Compound  Symmetry  System  Theory  Remark  net spin moment [μB/atom]  experiment
CoAgNi4Ga2  I4/mmm  -  HSE06  -  0.26  -
YIr2O6  P-31m  -  r2SCAN+SOC  not the ground state  0.29  -
La7ZnCl12  R-3  -  r2SCAN+rVV10  -  0.00  -
Y3Fe5O12 garnet  -  -  r2SCAN0  -  0.25  saturation moment per atom = 0.25 μB (garnet, 0 K)
Sr2Bi2CuTi3O12  C2  -  r²SCAN  the magnetic order is undecided  0.05  -
Ba4TiSn3Si12O36  P312  -  r²SCAN  -  0.00  -
Ba2IrZnO6  Fm-3m  external pressure of 12 GPa  GGA-PBEsol  not the ground state  0.25  -
Tl2Sc6Sb3Se6  P-31m  -  r²SCAN  -  0.00  -
Pb3SnTe4  Pm-3m  -  r2SCAN+rVV10  -  0.00  -
Nb5Fe  P4/mmm  -  r²SCAN  -  0.10  -
La3Rh2B2N3  I4/mmm  -  r²SCAN  -  0.00  -
La12Co5Ga  C2/m  -  r²SCAN  -  0.00  -